We ran r2SCAN on UMn5P3 [Pnma] and found that its states at the Fermi level is 0.49 per eV per atom.

When Hg2MgTl3F9 [P-3m1, trigonal] is calculated with r²SCAN shifted to the HSE06 gap, the onset of direct absorption at 1 per μm is 4.72 eV, the theoretical onset above band gap is 0.06 eV, the onset of direct absorption at 10 per μm is 5.14 eV, the direct absorption at 589 nm is 0.00 per μm and the efficiency of an ideal solar cell 0.5 μm thick by direct absorption is 0.0 %.

We ran r2SCAN on BaPd2P4 [I4/mmm] and found that its nearest neighbours (P–P) is 2.20 Å, its nearest neighbours (Pd–P) is 2.39 Å and its nearest neighbours (Ba–P) is 3.36 Å.

When HgCd2BeSe4 [Pmm2, orthorhombic] is calculated with PET-OMAD-S+D3(BJ) (machine-learned potential), the lowest optical phonon at the zone centre (negative if imaginary) is 19.33 cm⁻¹, the mean lattice thermal conductivity at 300 K is 1.436 W/(m K) and the mean lattice thermal conductivity at 300 K with a single isotope of each element is 1.453 W/(m K).

We ran PBEsol on MoTa4Ti [C2/m, monoclinic] (-0.75% uniaxial strain along [100]) and found that its lowest optical phonon at the zone centre (negative if imaginary) is 103.4 cm⁻¹.

We ran r²SCAN+rVV10 on the (331) face of vacancy-ordered double perovskite Cs2TeBr6 [Fm-3m, cubic] (terminated by 2 Br (out of CsBr3) over CsBr (out of CsBr3) and Te, from the bulk band edges) and found that its surface ionization energy is 6.4 eV.

We ran r²SCAN+DMFT at 600 K with a fixed double counting, paramagnetic on Fe6TiGe6 [P6/mmm, hexagonal] and found that its paramagnet's gap by DMFT is 0.0 eV, its largest instantaneous local moment along one axis by DMFT is 2.00 μB and its paramagnet's largest lasting local moment along one axis by DMFT is 1.12 μB.

We ran r2SCAN on Zr3SiC [Cmcm, orthorhombic] and found that its absorption of a small sphere in water (400 to 700 nm) is 14 μm²/μm³ and its absorption of a small sphere in water (700 to 1350 nm) is 7.0 μm²/μm³.

When BaPbSn2O6 [P4/mmm] is calculated with r2SCAN (remark: doubtful), the hole mass (harmonic mean over directions) is 1.448 m_e.

When KSbBrF3 [P-1, triclinic] is calculated with r2SCAN, the electron density of states mass is 0.95 m_e, the effective density of conduction states at 300 K is 2.3e+19 per cm³, the distance to the next conduction band is 0.57 eV, the hole mass is 4.5 m_e, the hole density of states mass is 8.8 m_e and the effective density of valence states at 300 K is 6.6e+20 per cm³.

We ran r²SCAN+U+rVV10 on TiPtSF6 [Pmmn, orthorhombic] (remark: the magnetic order is undecided) and found that its largest atomic moment is 0.37 μB, its magnetisation is 0.07 T, its size of the spin polarisation at Fermi level is 71 % and its lead of parallel spins over the best other order is 0.0 meV per magnetic atom.

When amorphous Fe65Co24B11 is calculated with r2SCAN (remark: a learned potential made the glass; this method failed its lab check), the vibrational thermal conductivity at 300 K is 0.95 W/(m K).